DFT results

| Formula | Symmetry | Theory | ω_max(Γ) with LO–TO splitting [cm⁻¹] | Birefringence in the static limit |
|---|---|---|---|---|
| Mn₂TiO₆ | C2/m | r2SCAN, with HSE06's ε∞ | 821 | 3.98 |